Computed values

At the r2SCAN+D3(BJ) level, SrCuSeF [#129] shows a unit cell volume (8 atoms) of 142.6 Å³ and a volume per atom of 17.83 Å³.
At the DFT-HSE06 level, RbMgSb [P4/nmm] shows a unit-cell volume of 205.0 Å³ and a number of formula units Z of 2.
According to DFT-r2SCAN, MnCo<sub>3</sub> [#225] has a unit-cell volume (Z = 4) of 184.2 Å³.
According to DFT-PBEsol, LiZrRhSi [#216] has a unit cell volume (16 atoms) of 231.0 Å³.
According to MS2, InAl2As2Bi [P3m1] has a unit-cell volume (6 atoms) of 164.6 Å³ and a volume per atom of 27.43 Å³.
According to DFT-r2SCAN, Ga<sub>5</sub>PAs<sub>4</sub> [#82] has a cell volume of 444.2 Å³ and a number of formula units Z of 2.
According to DFT-r2SCAN, Ti<sub>2</sub>MnRh<sub>2</sub>AuGa<sub>2</sub> [#115] has a volume of the unit cell (Z = 1) of 113.4 Å³.
At the MACE-MPA-0 (machine-learned potential) level, YFeCd<sub>5</sub> [#123] (remark: not the ground state) shows a volume of the unit cell of 160.0 Å³, a number of formula units Z of 1 and a volume per atom of 22.86 Å³.
According to DFT-r2SCAN, Mn<sub>2</sub>Ir<sub>2</sub>Al [#166] has a volume of the conventional unit cell (hexagonal axes) of 415.5 Å³ and a number of atoms in the cell of 30.
At the DFT-r2SCAN level, CaO<sub>2</sub> [#139] shows a volume of the unit cell of 71.94 Å³ and a number of formula units Z of 2.
At the r2SCAN+U level, Gd<sub>3</sub>CuO<sub>6</sub> [#2] shows a cell volume of 133.7 Å³ and a number of formula units Z of 1.
At the r2SCAN+rVV10 level, Rb<sub>2</sub>PbGeBr<sub>6</sub> [#14] shows a unit cell volume (Z = 2) of 690.0 Å³ and a volume per atom of 34.50 Å³.
At the r2SCAN+rVV10 level, Ba<sub>2</sub>HfNbTe<sub>6</sub> [#11] shows a unit-cell volume (20 atoms) of 650.4 Å³.
At the r2SCAN+rVV10 level, Cu2MgS2 [P-3m1] shows a unit-cell volume of 76.40 Å³ and a number of formula units Z of 1.
At the r2SCAN+rVV10 level, Hf<sub>2</sub>GeTe<sub>2</sub> [#160] shows a cell volume (hexagonal axes, Z = 3) of 396.8 Å³ and a volume per atom of 26.45 Å³.
According to DFT-PBEsol, NbWB<sub>2</sub> [#38] (remark: doubtful: it relaxed to a cell whose proportions differ from the given one's by over 8%) has a volume of the unit cell of 85.52 Å³ and a number of formula units Z of 2.
According to DFT-r2SCAN, TiGeSe [P4/nmm] has a unit cell volume (6 atoms) of 102.5 Å³ and a volume per atom of 17.08 Å³.
According to DFT-r2SCAN, Ag2PtO3 [Cm] has a cell volume (Z = 4) of 327.1 Å³.
According to PET-MAD-S 1.6 (machine-learned potential), CaBe<sub>5</sub>As<sub>4</sub> [#164] has a cell volume of 157.5 Å³, a number of formula units Z of 1 and a volume per atom of 15.75 Å³.
According to DFT-r2SCAN, Sr<sub>3</sub>Ir<sub>4</sub>Al<sub>4</sub> [#217] has a volume of the unit cell (22 atoms) of 466.4 Å³ and a volume per atom of 21.20 Å³.
According to r2SCAN+D3(BJ), HfZrSe2Te2 [P-3m1] has a volume of the unit cell of 167.0 Å³, a number of formula units Z of 1 and a volume per atom of 27.83 Å³.
According to r2SCAN+rVV10, AlBNAs [#8] has a conventional cell volume of 218.8 Å³, a number of atoms in the cell of 16 and a volume per atom of 13.68 Å³.
According to r2SCANh, ZnTiN<sub>2</sub> [#8] has a conventional cell volume (8 atoms) of 84.48 Å³.
According to DFT-PBEsol, In<sub>3</sub>Ga<sub>3</sub>P<sub>2</sub>As<sub>4</sub> [#156] has a volume of the unit cell of 294.0 Å³ and a number of atoms in the cell of 12.